DFT results

ordered PbZr0.75Ti0.25O3 (space group Cm, No. 8), (0 1 0) surface plane, terminated by a half layer of Pb2Zr2O2 over O, from the bulk band edges | HSE06 | surface electron affinity (EA) 1.5 eV
La6OsI10 (space group P-1, No. 2), (0 0 1) surface plane, terminated by I over I and I, from the bulk band edges | HSE06 | surface electron affinity (EA) 3.6 eV
CaFe3O5 (space group Cmcm, No. 63), (0 0 1) surface plane, terminated by CaO over O, from the bulk band edges | r2SCAN+U | surface electron affinity (EA) 1.9 eV
Tl4S3 (space group P2_1/c, No. 14), (0 1 0) surface plane, terminated by a half layer of Tl over S, from the bulk band edges | HSE06 | surface electron affinity (EA) 3.4 eV
Cs2PbF2Cl2 (space group I4/mmm, No. 139), (1 0 0) surface plane, 9.7 Å film | HSE06 | surface electron affinity (EA) 1.0 eV
CdGeN2 (space group I-42d, No. 122), (1 1 0) surface plane, terminated by N over CdGe, from the bulk band edges | HSE06 | surface electron affinity (EA) 4.4 eV
Ba5Ti2N6 (space group P-1, No. 2), (0 0 1) surface plane, terminated by Ba over Ba and BaN, from the bulk band edges | r²SCAN (remark: The ionisation energy lies outside the usual range, so it may be wrong) | surface electron affinity (EA) -0.5 eV
double perovskite Ba2YSbO6, (1 1 1) surface plane, terminated by a half layer of Y over BaO3, from the bulk band edges | r²SCAN | surface electron affinity (EA) -1.6 eV
AlPO4·2H2O (space group P2_1/c, No. 14), (0 0 1) surface plane, terminated by a half layer of H over O, H, O, O, PH, AlO, O, H, O and OH, from the bulk band edges | HSE06 | surface electron affinity (EA) 1.4 eV
HgPb2Br4 (space group C2/m, No. 12), (1 1 0) surface plane, 12.7 Å film | HSEsol | surface electron affinity (EA) 3.8 eV
Tl2SeCl2Br4 (space group I4/m, No. 87), (1 0 1) surface plane, 5.8 Å film | PBEsol | surface electron affinity (EA) 4.6 eV
Cs6Cr2O7 (space group P2_1/c, No. 14), (1 0 -2) surface plane, terminated by CsO over Cs, from the bulk band edges | r2SCAN+U (remark: The ionisation energy lies outside the usual range, so it may be wrong) | surface electron affinity (EA) -0.7 eV
In2AlP3 (space group I-4m2, No. 119), (0 0 1) surface plane, terminated by a half layer of In over P and In, from the bulk band edges | HSE06 | surface electron affinity (EA) 2.6 eV
Ca4MgTe5 (space group R-3m, No. 166), (0001) surface plane, terminated by a half layer of Mg over Te, from the bulk band edges | r2SCAN+rVV10 | surface electron affinity (EA) 2.9 eV
ZnCN2 (space group I-42d, No. 122), (1 0 0) surface plane, terminated by Zn over CN2, from the bulk band edges | r²SCAN | surface electron affinity (EA) 2.3 eV
perovskite CuSeO3 (space group Pnma), (101) surface, ending in O over 2 Se, 2 O and 2 O, from the bulk band edges | r²SCAN | surface electron affinity (EA) 5.6 eV